Computed values

| Compound | Symmetry | System | Functional | Remark | Result |
|---|---|---|---|---|---|
| ScV5Ru6 | Cmmm | - | r²SCAN with spin–orbit coupling | - | spin magnetisation 0.21 T |
| cesium hydroxide (CsOH) | #62 | - | r²SCAN shifted to the HSE06 gap | - | refractive index at long wavelengths 1.66; electronic permittivity 2.76; refractive index at 589 nm 1.68; birefringence at long wavelengths 0.006; birefringence at 589 nm 0.007; Abbe number 46 |
| BaTi5O11 | P21/c | interstitial Ba | HSE | - | emission width at 300 K (hole capture at charge +1) 0.71 eV |
| AlInN<sub>2</sub> | #33 | nitrogen on the indium site (N<sub>In</sub>) | HSE | - | transition level above valence band (+2/0) 1.18 eV; transition level below conduction band (+2/0) 1.59 eV; transition level above valence band (0/-1) 2.53 eV; transition level below conduction band (0/-1) 0.25 eV |
| Hf2Fe3Co | R-3m | - | r²SCAN with spin–orbit coupling | - | magnetic anisotropy constant 3.48 MJ/m³; magnetic anisotropy energy 0.47 meV per magnetic atom; magnetic anisotropy field 9.1 T; magnetic hardness parameter 2.17; bound on the energy product 184 kJ/m³; spin magnetisation 0.96 T |
| Ni14PdPt | Amm2 | - | r²SCAN | - | site moments (Pd) 0.27 μB; site moments (Pt) 0.31 μB |
| Sn<sub>3</sub>ZnRh<sub>4</sub>La<sub>2</sub> | #115 | - | r²SCAN | - | bulk modulus 118 GPa |
| K<sub>2</sub>NpO<sub>6</sub> | #12 | - | r²SCAN | - | net moment 0.1 μB per atom |
| BaMg<sub>2</sub>Bi<sub>2</sub>(0001)/rhombohedral indium monoselenide (0001) | - | - | r²SCAN+rVV10 | - | work of separation 0.356 J/m²; shortest distance across 2.98 Å |
| AlTaNi2 | P4/mmm | - | GGA-PBEsol | - | bulk modulus 201 GPa |
| AlZnCa<sub>4</sub> | #123 | - | r²SCAN | - | lattice constant a 3.717 Å; lattice constant c 13.38 Å; density 2.270 g/cm³; mean distance to the nearest neighbour 3.192 Å |
| W2Nb | Cmmm | - | PET-OMat-S (machine-learned potential) | - | energy of formation 0.0 eV per atom |
| Ga<sub>20</sub>Sr<sub>9</sub>O<sub>34</sub>Cl<sub>10</sub> | #147 | - | r²SCANh | - | theoretical band gap with spin-orbit coupling 4.05 eV |
| Sc<sub>2</sub>TeSe | #166 | - | HSE | - | theoretical band gap 0.0 eV |
| Ga<sub>2</sub>InN<sub>2</sub>As | #156 | biaxially strained by +3.6% in the (10-10) plane | HISS | - | density of states within about 0.2 eV of the Fermi level 0.046 states/eV per atom; energy relative to the unstrained cell 28.81 meV/atom; mean in-plane stress, positive in tension 7.814 GPa |
| AuBiAgSe<sub>3</sub> | #11 | - | r²SCAN+rVV10 | - | plasma frequency 3.09 eV; rms Fermi velocity 4.37 ×10⁵ m/s; resistivity times mean free path 24.9 ×10⁻¹⁶ Ω m²; lowest plasma frequency 2.28 eV; highest plasma frequency 3.72 eV; resistivity times mean free path along best axis 19.3 ×10⁻¹⁶ Ω m² |
| PuY<sub>3</sub>Li<sub>4</sub>Se<sub>8</sub> | #166 | - | r²SCAN | - | mean Bader basin volume (Li) 4.1 Å³; mean Bader basin volume (Y) 15.0 Å³; mean Bader basin volume (Pu) 20.9 Å³; mean Bader basin volume (Se) 36.7 Å³ |
| AlNa<sub>2</sub>KH<sub>6</sub> | #146 | - | r²SCAN | - | nearest neighbours (Al–H) 1.76 Å; nearest neighbours (Na–H) 2.17 Å; nearest neighbours (K–H) 2.46 Å |
| hafnium silicate (HfSiO<sub>4</sub>) | #141 | vacancy–vacancy defect pair (V<sub>O</sub>–V<sub>Hf</sub>) | r²SCAN | the host may rearrange around v_Hf–v_O(+2) | binding energy (positive if they attract) (v_Hf(0) + v_O(+2) → v_Hf–v_O(+2)) 1.82 eV |
| Ga<sub>2</sub>Ag<sub>2</sub>SeS<sub>3</sub> | #5 | titanium substitutional on gallium (Ti<sub>Ga</sub>) | r²SCAN, against HSE06's band edges | - | defect's donor level, below the conduction-band bottom 0.78 eV; defect's deepest level, from the nearer band edge 0.78 eV; peak of the defect's emission 1.00 eV; defect's classical barrier to capture 0.98 eV |
| NiFe<sub>3</sub> | #123 | - | r²SCAN | - | mean Bader basin volume (Fe) 11.6 Å³; mean Bader basin volume (Ni) 11.6 Å³ |
| LiNbO3-type PbNiO<sub>3</sub> | - | - | PET-OMat-S (machine-learned potential) | doubtful: it relaxed to a cell whose proportions differ from the given one's by over 8% | lowest optical phonon at the zone centre (negative if imaginary) 115.3 cm⁻¹ |
| Ga<sub>2</sub>CaAs<sub>2</sub> | #166 | oxygen substitutional on arsenic (O<sub>As</sub>) | r²SCAN with HSE06 band edges | - | transition level above valence band (0/-1) 0.01 eV; transition level below conduction band (0/-1) 0.39 eV; transition level above valence band (-1/-2) 0.02 eV; transition level below conduction band (-1/-2) 0.37 eV; transition level above valence band (-2/-3) 0.05 eV; transition level below conduction band (-2/-3) 0.34 eV |
| C<sub>6</sub>H<sub>24</sub>I<sub>2</sub>N<sub>4</sub>O<sub>2</sub> | #14 | - | r²SCAN+rVV10 | - | electron mass (at 4° from the normal to the bc plane) 0.66 m_e; electron mass (along b) 1.0 m_e; electron mass (at 4° from c) 1.6 m_e |